Calculations on rhombohedral Rb5AgAs2 (space group R-3m) with GGA-PBEsol yield a m_e* of 0.17 m₀. With r²SCAN, we obtain for the monoclinic Cr3S4 (20-1) surface (S-terminated, with Cr beneath) a surface energy per unit area of 0.5 J m⁻². Calculations on orthorhombic Sc2CuIn3 (space group Pmm2) with r²SCAN yield a resistivity–mean free path product along the worst axis of 22.3 ×10⁻¹⁶ Ω m² and a charge-current spin polarization P_j of -2 %. Calculations on triclinic Na4Cu3FeO8 (space group P-1) with r2SCAN+U yield a ρ_calc of 4.44 g/cm^3 and a decomposition energy (negative if stable) of 37 meV atom⁻¹. With r²SCAN, we obtain for tetragonal tritin tetroxide (space group P4_2/mbc) a computed spin-orbit-corrected direct band-gap energy of 1.92 eV. With HSE06 + SOC, we obtain for p-type conduction in monoclinic antimony selenide (space group C2/m) a peak τ-scaled power factor σS²/τ at 600 K of 36 ×10¹⁰ W/(m K² s) and a peak τ-scaled power factor σS²/τ at 900 K of 55 ×10¹⁰ W/(m K² s). Calculations on monoclinic AgGaP2S6 (space group C2) with r2SCAN+rVV10 yield a formation energy of -0.4 eV atom⁻¹. Calculations on Ba2HfS4(110) (I4/mmm)/La2Zr2O7(110) (Fd-3m) with r2SCAN+rVV10 yield a work of separation of 0.77 J m⁻², a minimum distance across the interface d_min of 1.94 Å and an interface dipole (ID) of 1.27 eV. With r2SCAN+rVV10, we obtain for K2InAsCl6 (space group R3) a hull distance of 219 meV atom⁻¹, a cohesion energy of 2.98 eV atom⁻¹ and a ρ_calc of 2.68 g/cm^3. With r²SCAN, we obtain for orthorhombic LaSiP2F (space group Pca2_1) (temperature: 300) a r2SCAN-BTE phonon thermal conductivity at 300 K, maximised over all directions of 4.70 W m-1 K-1, a mean κ_lat at 300 K with no phonon–isotope scattering (r2SCAN phonon BTE) of 3.80 W m-1 K-1, a four-phonon (4ph) share of scattering among the phonons responsible for heat transport at 300 K from the Peierls–Boltzmann equation in r2SCAN of 5.1 %, a phonon mean free path at which the normalized cumulative κ_L reaches 0.5 (BTE with r2SCAN, T = 300 K) of 30.9 nm, a lattice thermal conductivity κ_a at 300 K from r2SCAN BTE calculations of 3.65 W m-1 K-1 and a lattice contribution to the thermal conductivity along b at 300 K (Boltzmann transport, r2SCAN meta-GGA) of 2.96 W m-1 K-1. Calculations on ScPd8Sb2 (space group Immm) with r²SCAN yield a Re ε_r at 633 nm wavelength of -2.7 and an ε″(633 nm) of 19. Calculations on orthorhombic AuBiOTe (space group Cmme) with HSE (remark: without LO-TO splitting) yield a highest-frequency Γ mode without LO–TO splitting of 378 cm^-1. With r2SCAN+U, we obtain for hexagonal CsCr3F9 (space group P6/mmm) an on-site magnetic moment m_Cr of 2.71 μ_B. With r²SCAN, we obtain for tetragonal Ag2ScInS4 (space group I-4) an average energy of the polar longitudinal-optic modes of 35 meV. Calculations on tetragonal Ni6InBi (space group P4/mmm) with r²SCAN yield a hyperbolic bandwidth of 0.00 eV and a mean interband ε″ (800–2500 nm) of 67. Calculations on orthorhombic Sc2CrTeO8 (space group Cmmm) with r²SCAN yield a Te 5p PDOS per atom integrated over occupied states of 1.2, a centre of gravity of the occupied Te 5p states with respect to the top of the valence band of -6.24 eV, an O 2p PDOS per atom integrated over occupied states of 5.0 and a centre of gravity of the occupied O 2p states with respect to the top of the valence band of -3.07 eV.